Simulation summary

Within r2SCAN+U, orthorhombic BaSrNp2O6 in Cmmm is found to have a volume of the conventional unit cell of 334.4 Å³ and a number of formula units Z of 2.